First-principles data

| formula | symmetry | method | result |
|---|---|---|---|
| ReB₄ | #194 | revPBE | unit cell volume 81.70 Å³; number of atoms in the cell 10 |
| Mg2STe | I-42d | DFT-PBEsol | conventional cell volume 438.2 Å³; number of formula units Z 4 |
| CoPt₂Ni₉ | #164 | EAM (force field) | unit cell volume 134.8 Å³; number of formula units Z 1 |
| TiMn2Al | Fm-3m | PET-OMat-S (machine-learned potential) | unit cell volume 210.4 Å³; number of atoms in the cell 16 |
| CdSiNSb | #156 | MACE-MPA-0 (machine-learned potential) | unit cell volume 86.58 Å³; number of formula units Z 1; volume per atom 21.65 Å³ |
| NaGeF₂Br | #11 | DFT (r2SCAN) | unit cell volume 189.7 Å³; number of formula units Z 2 |
| Hf₃WN₆ | #1 | DFT (r2SCAN) | unit cell volume 246.0 Å³; number of atoms in the cell 20 |
| CaCd2La | Fm-3m | DFT (r2SCAN) | cell volume 465.3 Å³; number of formula units Z 4 |
| Nb₂AuC | #194 | DFT (r2SCAN) | volume of the unit cell 119.8 Å³; number of formula units Z 2 |
| rock-salt UN | - | r²SCAN-L | conventional cell volume (8 atoms) 119.5 Å³ |
| Mg₂MnSnO₆ | #2 | r²SCAN+U+rVV10 | conventional cell volume 416.4 Å³; number of atoms in the cell 40 |
| NaHgVO₄ | #63 | DFT (r2SCAN) | volume of the unit cell (28 atoms) 395.9 Å³; volume per atom 14.14 Å³ |